Simulation summary

We ran r2SCAN on nickel germanide in Pmmn and found that its unit cell volume (4 atoms) is 51.76 Å³.
We ran PET-OMAD-S (machine-learned potential) on fcc aluminum and found that its unit cell volume (4 atoms) is 64.72 Å³.
We ran HSE12s on LaYSeS in Cm and found that its unit cell volume is 195.1 Å³ and its number of atoms in the cell is 8.
We ran PBEsol on MoW2RuCN in Imm2 and found that its unit cell volume is 142.0 Å³ and its number of atoms in the cell is 12.
When TiTaW2 in P4mm is calculated with PBE, the unit cell volume (4 atoms) is 66.56 Å³ and the volume per atom is 16.64 Å³.
When Nb4Mn6CoSi in P-3m1 is calculated with PBEsol, the unit cell volume (Z = 1) is 152.4 Å³ and the volume per atom is 12.70 Å³.
We ran r2SCAN on CuAu-ordered In0.5Ga0.5Sb and found that its unit cell volume (4 atoms) is 128.0 Å³.
We ran PBE on AlB2-type vanadium diboride and found that its unit cell volume is 23.61 Å³ and its number of formula units Z is 1.
When TiNb2WP4 in Pmm2 is calculated with r2SCAN, the unit cell volume (Z = 1) is 122.9 Å³.
When NiCu in P-6m2 is calculated with PET-OMat-S (machine-learned potential), the unit cell volume (10 atoms) is 112.3 Å³ and the volume per atom is 11.23 Å³.
We ran r2SCAN on Mg5Se4S in Immm and found that its unit cell volume is 398.0 Å³, its number of formula units Z is 2 and its volume per atom is 19.90 Å³.
When B2 IrAl in Pm-3m is calculated with PBE, the unit cell volume (Z = 1) is 27.29 Å³.
When In3AlAs2P2 in Fmm2 is calculated with r2SCAN, the unit cell volume is 817.4 Å³, the number of formula units Z is 4 and the volume per atom is 25.54 Å³.
When cubic perovskite STO is calculated with RPBE, the unit cell volume (5 atoms) is 62.58 Å³.
We ran PBEsol on Sr2ZnAsPO8 in R3m and found that its unit cell volume (hexagonal axes, 39 atoms) is 488.1 Å³ and its volume per atom is 12.52 Å³.
When mercury selenide in I-43m is calculated with Stillinger-Weber (force field), the unit cell volume is 633.8 Å³ and the number of atoms in the cell is 16.
When YNi4Al in Cmmm is calculated with r2SCAN, the unit cell volume (Z = 2) is 165.9 Å³ and the volume per atom is 13.82 Å³.
When GeNbO4 in P1 is calculated with r2SCAN, the unit cell volume is 943.2 Å³ and the number of formula units Z is 12.
We ran PBE+D3(BJ) on tetradymite-type Sb2SeTe2 and found that its unit cell volume (hexagonal axes, Z = 3) is 445.2 Å³.
When MgAuGa2 in Cmcm is calculated with r2SCAN, the unit cell volume (Z = 4) is 286.6 Å³.
We ran PBE+D3 on KLiAgI3 in Pmm2 and found that its unit cell volume is 215.5 Å³ and its number of atoms in the cell is 6.
We ran r2SCAN on Ti2Ni2PtSi in P21/m and found that its unit cell volume is 165.4 Å³, its number of atoms in the cell is 12 and its volume per atom is 13.78 Å³.
We ran r2SCAN on Fe5Rh6Cu in Cmmm and found that its unit cell volume is 319.4 Å³ and its number of atoms in the cell is 24.
When scheelite-type KO4I is calculated with PBEsol, the unit cell volume is 410.7 Å³, the number of formula units Z is 4 and the volume per atom is 17.11 Å³.